CaAl2Si2-type BaCd₂As₂, barium-on-cadmium antisite defect (Ba(Cd)), Δμ at the growth limit of lowest defect ΔHf by r2SCAN+rVV10 with HSE06 band edges → formation energy at the VBM for charge state 0 1.65 eV
RbTmP₄O₁₂ (space group P2₁/c), substitutional magnesium on the thulium site (Mg(Tm)), Δμ at the growth limit of lowest defect ΔHf by r2SCAN with HSE06 band edges (remark: further charges may be stable) → formation energy at the VBM for charge state +1 2.66 eV, formation energy at the VBM for charge state 0 1.94 eV, formation energy at the VBM for charge state -1 4.00 eV
double perovskite Sr₂YSbO₆, oxygen vacancy (V(O)), Wyckoff 4e, fractional coordinates (0.19, 0.02, 0.27), defect formation energy minimized over allowed chemical potentials by r2SCAN with HSE06 band edges (remark: further charges may be stable) → formation energy at the VBM for charge state +2 -3.86 eV, formation energy at the VBM for charge state +1 -1.13 eV, formation energy at the VBM for charge state 0 1.71 eV
half-Heusler NbFeSb, antimony vacancy (V(Sb)), Δμ at the growth limit of lowest defect ΔHf by r2SCAN with HSE06 band edges → formation energy at the VBM for charge state 0 5.62 eV, formation energy at the VBM for charge state -1 6.32 eV, formation energy at the VBM for charge state -2 7.14 eV, formation energy at the VBM for charge state -3 8.06 eV